According to DFT (r2SCAN), orthorhombic intermetallic Ho3Tl5 in Cmcm has a volume of the conventional unit cell (32 atoms) of 835.8 Å³ and a volume per atom of 26.12 Å³.

At the DFT (r2SCAN) level, orthorhombic Fe3AlGeSi2 in Pmma shows a cell volume (14 atoms) of 164.9 Å³.